Calculated properties

With r2SCAN, we obtain for MgIrCuAl (F-43m) a density of states at the Fermi level of 0.33 per eV per atom.
Calculations on CsRhSe₂O₈ (P3̄) with r2SCAN yield a nearest-neighbour Se–O distance of 1.62 Å, a nearest-neighbour Rh–O distance of 2.02 Å and a nearest-neighbour Cs–O distance of 3.12 Å.
With LDA, we obtain for CoScF₆ (R3̄) (at the lattice parameters of TlCoF₆) a net magnetization of 0.5 Bohr magnetons per atom.
With PBEsol, we obtain for the neutral zirconium vacancy in ZrLaGe (I4/mmm) (30-atom cell, chemical potentials of the pure elements) an energy of formation of 1.6 eV.